Calculated properties

- NiPt (space group No. 63): r²SCAN Re ε_r at 633 nm wavelength -8.3, absorptive part ε_2 of the complex permittivity for 633 nm light 27
- ScPd3Ga2 (space group P-3m1): r²SCAN Re ε_r at 633 nm wavelength -3.1, absorptive part ε_2 of the complex permittivity for 633 nm light 11
- GdLaO2 (space group No. 166): r²SCAN Re ε_r at 633 nm wavelength -9.3, absorptive part ε_2 of the complex permittivity for 633 nm light 6.9
- Ge6Ir7La4 (space group No. 229): r²SCAN Re ε_r at 633 nm wavelength 18, absorptive part ε_2 of the complex permittivity for 633 nm light 24
- Ir2MoRh (space group No. 38): r²SCAN Re ε_r at 633 nm wavelength 12, absorptive part ε_2 of the complex permittivity for 633 nm light 46
- Au2Hf2In (space group No. 136): r²SCAN Re ε_r at 633 nm wavelength -0.25, absorptive part ε_2 of the complex permittivity for 633 nm light 26
- BaCuSn4 (space group No. 63): r²SCAN Re ε_r at 633 nm wavelength -15, absorptive part ε_2 of the complex permittivity for 633 nm light 20
- B2GaRu5Ti2 (space group No. 127): r²SCAN Re ε_r at 633 nm wavelength 13, absorptive part ε_2 of the complex permittivity for 633 nm light 28
- B2Fe4Y (space group No. 65): r²SCAN Re ε_r at 633 nm wavelength -5.1, absorptive part ε_2 of the complex permittivity for 633 nm light 18
- Al2HfNi (space group No. 63): r²SCAN Re ε_r at 633 nm wavelength 0.98, absorptive part ε_2 of the complex permittivity for 633 nm light 23
- Al5CaPd2 (space group No. 71): r²SCAN Re ε_r at 633 nm wavelength -5.3, absorptive part ε_2 of the complex permittivity for 633 nm light 18
- Y2Rh6SiB (space group Fm-3m): r²SCAN Re ε_r at 633 nm wavelength 4.1, absorptive part ε_2 of the complex permittivity for 633 nm light 28